Simulation summary

ordered Mg<sub>0.5</sub>Cd<sub>0.5</sub>S (P-4m2, No. 115), electron carriers by r2SCAN with spin–orbit coupling -> Seebeck coefficient at 900 K (doping 1e+18 per cm³) -453 μV/K, Seebeck coefficient at 900 K (doping 1e+19 per cm³) -260 μV/K, Seebeck coefficient at 900 K (doping 1e+20 per cm³) -100 μV/K
InV3O9 (C2/c), electrons by HSE06 with spin–orbit coupling -> Seebeck coefficient at 900 K (doping 1e+18 per cm³) -758 μV/K, Seebeck coefficient at 900 K (doping 1e+19 per cm³) -560 μV/K, Seebeck coefficient at 900 K (doping 1e+20 per cm³) -361 μV/K, Seebeck coefficient at 900 K (doping 1e+21 per cm³) -163 μV/K
cinnabar (HgS) (P3221), electrons by HSE06 with spin–orbit coupling -> Seebeck coefficient at 900 K (doping 1e+18 per cm³) -552 μV/K, Seebeck coefficient at 900 K (doping 1e+19 per cm³) -356 μV/K, Seebeck coefficient at 900 K (doping 1e+20 per cm³) -176 μV/K
LuY<sub>7</sub>O<sub>12</sub> (I2<sub>1</sub>2<sub>1</sub>2<sub>1</sub>, No. 24), electron carriers by r2SCAN with spin–orbit coupling -> Seebeck coefficient at 900 K (doping 1e+18 per cm³) -563 μV/K, Seebeck coefficient at 900 K (doping 1e+19 per cm³) -366 μV/K, Seebeck coefficient at 900 K (doping 1e+20 per cm³) -181 μV/K, Seebeck coefficient at 900 K (doping 1e+21 per cm³) -50 μV/K
Sr<sub>2</sub>Sn(Se<sub>4</sub>)(OH)<sub>6</sub>·6H<sub>2</sub>O (P-1, No. 2), mobile holes (h⁺) by r2SCAN with spin–orbit coupling (remark: The undoped crystal's own electrons and holes change the coefficient by 10 μV/K or more up to 10¹⁸ per cm³ at 600 K and up to 10¹⁹ at 900 K, and the second set's often at heavier doping and lower temperature too. Those values, of which some even have their sign reversed, hang on the gap, and on giving electrons and holes the same relaxation time. r2SCAN usually makes a gap too narrow. HSE06 gives these bands a gap of 1.45 eV) -> Seebeck coefficient at 900 K (doping 1e+18 per cm³) -318 μV/K, Seebeck coefficient at 900 K (doping 1e+19 per cm³) 310 μV/K, Seebeck coefficient at 900 K (doping 1e+20 per cm³) 329 μV/K, Seebeck coefficient at 900 K (doping 1e+21 per cm³) 126 μV/K
Sr3P14 (P21/c), electrons by r2SCAN with spin–orbit coupling -> Seebeck coefficient at 900 K (doping 1e+18 per cm³) -755 μV/K, Seebeck coefficient at 900 K (doping 1e+19 per cm³) -557 μV/K, Seebeck coefficient at 900 K (doping 1e+20 per cm³) -358 μV/K, Seebeck coefficient at 900 K (doping 1e+21 per cm³) -162 μV/K
AgVTeO<sub>6</sub> (P-31c, No. 163), mobile holes (h⁺) by HSE06 with spin–orbit coupling -> Seebeck coefficient at 900 K (doping 1e+18 per cm³) 300 μV/K, Seebeck coefficient at 900 K (doping 1e+19 per cm³) 574 μV/K, Seebeck coefficient at 900 K (doping 1e+20 per cm³) 386 μV/K, Seebeck coefficient at 900 K (doping 1e+21 per cm³) 194 μV/K
BaAu<sub>2</sub>SiSe<sub>3</sub>S (P1, No. 1), mobile holes (h⁺) by HSE06 with spin–orbit coupling -> Seebeck coefficient at 900 K (doping 1e+18 per cm³) 541 μV/K, Seebeck coefficient at 900 K (doping 1e+19 per cm³) 344 μV/K, Seebeck coefficient at 900 K (doping 1e+20 per cm³) 160 μV/K
Li<sub>2</sub>BeH<sub>4</sub> (P2<sub>1</sub>/c, No. 14), mobile holes (h⁺) by r2SCAN with spin–orbit coupling -> Seebeck coefficient at 900 K (doping 1e+18 per cm³) 792 μV/K, Seebeck coefficient at 900 K (doping 1e+19 per cm³) 593 μV/K, Seebeck coefficient at 900 K (doping 1e+20 per cm³) 395 μV/K, Seebeck coefficient at 900 K (doping 1e+21 per cm³) 200 μV/K
Sr3Pt2O6 (C2/c), electrons by r2SCAN with spin–orbit coupling (remark: The electrons are so heavy that they may hop rather than move in bands, which the calculation assumes) -> Seebeck coefficient at 900 K (doping 1e+18 per cm³) -832 μV/K, Seebeck coefficient at 900 K (doping 1e+19 per cm³) -634 μV/K, Seebeck coefficient at 900 K (doping 1e+20 per cm³) -435 μV/K, Seebeck coefficient at 900 K (doping 1e+21 per cm³) -235 μV/K
chalcopyrite ZnGeAs<sub>2</sub>, electron carriers by r2SCAN with spin–orbit coupling (remark: The undoped crystal's own electrons and holes change the coefficient by 10 μV/K or more up to 10¹⁸ per cm³ at 900 K, and the second set's often at heavier doping and lower temperature too. Those values hang on the gap, and on giving electrons and holes the same relaxation time. r2SCAN usually makes a gap too narrow. HSE06 gives these bands a gap of 0.96 eV) -> Seebeck coefficient at 900 K (doping 1e+18 per cm³) -364 μV/K, Seebeck coefficient at 900 K (doping 1e+19 per cm³) -288 μV/K, Seebeck coefficient at 900 K (doping 1e+20 per cm³) -198 μV/K
SrMgO<sub>2</sub> (Pnma, No. 62), electron carriers by r2SCAN with spin–orbit coupling -> Seebeck coefficient at 900 K (doping 1e+18 per cm³) -517 μV/K, Seebeck coefficient at 900 K (doping 1e+19 per cm³) -321 μV/K, Seebeck coefficient at 900 K (doping 1e+20 per cm³) -145 μV/K
Na2C6O4Br2·4H2O (P-1), holes by r2SCAN with spin–orbit coupling -> Seebeck coefficient at 900 K (doping 1e+18 per cm³) 740 μV/K, Seebeck coefficient at 900 K (doping 1e+19 per cm³) 543 μV/K, Seebeck coefficient at 900 K (doping 1e+20 per cm³) 344 μV/K, Seebeck coefficient at 900 K (doping 1e+21 per cm³) 138 μV/K
La(CN2)F (Cmcm), holes by r2SCAN with spin–orbit coupling -> Seebeck coefficient at 900 K (doping 1e+18 per cm³) 646 μV/K, Seebeck coefficient at 900 K (doping 1e+19 per cm³) 448 μV/K, Seebeck coefficient at 900 K (doping 1e+20 per cm³) 256 μV/K, Seebeck coefficient at 900 K (doping 1e+21 per cm³) 102 μV/K
ordered AlSb<sub>0.75</sub>As<sub>0.25</sub> (P-43m, No. 215), electron carriers by r2SCAN with spin–orbit coupling -> Seebeck coefficient at 900 K (doping 1e+18 per cm³) -523 μV/K, Seebeck coefficient at 900 K (doping 1e+19 per cm³) -340 μV/K, Seebeck coefficient at 900 K (doping 1e+20 per cm³) -200 μV/K, Seebeck coefficient at 900 K (doping 1e+21 per cm³) -106 μV/K
chalcopyrite CuGaTe<sub>2</sub>, electron carriers by r2SCAN with spin–orbit coupling (remark: The undoped crystal's own electrons and holes change the coefficient by 10 μV/K or more up to 10¹⁸ per cm³ at 900 K, and the second set's often at heavier doping and lower temperature too. Those values hang on the gap, and on giving electrons and holes the same relaxation time. r2SCAN usually makes a gap too narrow. HSE06 gives these bands a gap of 1.18 eV) -> Seebeck coefficient at 900 K (doping 1e+18 per cm³) -369 μV/K, Seebeck coefficient at 900 K (doping 1e+19 per cm³) -402 μV/K, Seebeck coefficient at 900 K (doping 1e+20 per cm³) -241 μV/K, Seebeck coefficient at 900 K (doping 1e+21 per cm³) -108 μV/K
MgBeSe<sub>2</sub> (I-42d, No. 122), electron carriers by r2SCAN with spin–orbit coupling -> Seebeck coefficient at 900 K (doping 1e+18 per cm³) -528 μV/K, Seebeck coefficient at 900 K (doping 1e+19 per cm³) -332 μV/K, Seebeck coefficient at 900 K (doping 1e+20 per cm³) -164 μV/K
Cu2ZnSiTe2S2 (C2), electrons by r2SCAN with spin–orbit coupling -> Seebeck coefficient at 900 K (doping 1e+18 per cm³) -557 μV/K, Seebeck coefficient at 900 K (doping 1e+19 per cm³) -371 μV/K, Seebeck coefficient at 900 K (doping 1e+20 per cm³) -201 μV/K, Seebeck coefficient at 900 K (doping 1e+21 per cm³) -94 μV/K
molybdenite (MoS<sub>2</sub>) (P6<sub>3</sub>/mmc, No. 194), mobile holes (h⁺) by r2SCAN with spin–orbit coupling (remark: The undoped crystal's own electrons and holes change the coefficient by 10 μV/K or more up to 10¹⁸ per cm³ at 900 K, and the second set's often at heavier doping and lower temperature too. Those values hang on the gap, and on giving electrons and holes the same relaxation time. r2SCAN usually makes a gap too narrow. HSE06 gives these bands a gap of 1.42 eV) -> Seebeck coefficient at 900 K (doping 1e+18 per cm³) 478 μV/K, Seebeck coefficient at 900 K (doping 1e+19 per cm³) 404 μV/K, Seebeck coefficient at 900 K (doping 1e+20 per cm³) 216 μV/K, Seebeck coefficient at 900 K (doping 1e+21 per cm³) 75 μV/K
chalcopyrite BeSiN<sub>2</sub> (I-42d, No. 122), mobile holes (h⁺) by r2SCAN with spin–orbit coupling -> Seebeck coefficient at 900 K (doping 1e+18 per cm³) 842 μV/K, Seebeck coefficient at 900 K (doping 1e+19 per cm³) 643 μV/K, Seebeck coefficient at 900 K (doping 1e+20 per cm³) 445 μV/K, Seebeck coefficient at 900 K (doping 1e+21 per cm³) 250 μV/K
Rb<sub>2</sub>Si<sub>2</sub>O<sub>5</sub> (C2/c, No. 15), electron carriers by HSE06 with spin–orbit coupling -> Seebeck coefficient at 900 K (doping 1e+18 per cm³) -545 μV/K, Seebeck coefficient at 900 K (doping 1e+19 per cm³) -348 μV/K, Seebeck coefficient at 900 K (doping 1e+20 per cm³) -162 μV/K
TbCl2F (C2/c), holes by DFT-HSE06 -> Seebeck coefficient at 900 K (doping 1e+18 per cm³) 812 μV/K, Seebeck coefficient at 900 K (doping 1e+19 per cm³) 614 μV/K, Seebeck coefficient at 900 K (doping 1e+20 per cm³) 416 μV/K, Seebeck coefficient at 900 K (doping 1e+21 per cm³) 221 μV/K
Mg2InPN4 (Pmn21), holes by HSE06 with spin–orbit coupling -> Seebeck coefficient at 900 K (doping 1e+18 per cm³) 782 μV/K, Seebeck coefficient at 900 K (doping 1e+19 per cm³) 584 μV/K, Seebeck coefficient at 900 K (doping 1e+20 per cm³) 386 μV/K, Seebeck coefficient at 900 K (doping 1e+21 per cm³) 194 μV/K
ordered In<sub>1.5</sub>Al<sub>0.5</sub>O<sub>3</sub> (R-3, No. 148), mobile holes (h⁺) by HSE06 with spin–orbit coupling -> Seebeck coefficient at 900 K (doping 1e+18 per cm³) 850 μV/K, Seebeck coefficient at 900 K (doping 1e+19 per cm³) 652 μV/K, Seebeck coefficient at 900 K (doping 1e+20 per cm³) 454 μV/K, Seebeck coefficient at 900 K (doping 1e+21 per cm³) 256 μV/K